DFT results

r2SCAN gives W₂MoPt [Pmmm] a unit cell volume of 62.71 Å³, a number of formula units Z of 1 and a volume per atom of 15.68 Å³.
vdW-DF-cx gives RbK₂TlCl₄ [P2/m] a unit cell volume of 263.5 Å³ and a number of formula units Z of 1.
r2SCAN+rVV10 gives Li4Hf3S8 [R-3m] a unit cell volume (hexagonal axes) of 827.6 Å³, a number of formula units Z of 3 and a volume per atom of 18.39 Å³.
r2SCAN gives Ca₂In [I4/mmm] a unit cell volume of 200.0 Å³ and a number of formula units Z of 2.
r2SCAN+rVV10 gives Mg₂Si [Fm-3m] a unit cell volume of 253.4 Å³ and a number of atoms in the cell of 12.
PBEsol gives Hg₂ZnS₃ [P3m1] a unit cell volume of 139.9 Å³ and a number of formula units Z of 1.
HSE06 gives full-Heusler Ru₂TiSi a unit cell volume (16 atoms) of 209.1 Å³.
PET-OMat-S (machine-learned potential) predicts that Ba₂Pt₄Sn₃Bi [P-4m2] has a unit cell volume of 255.4 Å³ and a number of formula units Z of 1.
r2SCAN gives TiTaCo3Cu [R3m] a unit cell volume (hexagonal axes) of 222.5 Å³, a number of atoms in the cell of 18 and a volume per atom of 12.36 Å³.
r2SCAN+rVV10 gives Ba₂AuUS₅ [Cmc2₁] a unit cell volume of 928.1 Å³ and a number of atoms in the cell of 36.
PBE gives CsCl-type HfCo (remark: not the ground state) a unit cell volume (Z = 1) of 31.80 Å³ and a volume per atom of 15.90 Å³.
HSE12 gives RhCuAl [P-3m1] a unit cell volume of 77.38 Å³ and a number of formula units Z of 2.